Simulation summary

SrAu7In2Si2 (C2/m, #12)
functional: DFT-r2SCAN
C_abs/V of a small sphere in water (400–700 nm): 17 μm²/μm³
C_abs/V of a small sphere in water (700–1350 nm): 4.4 μm²/μm³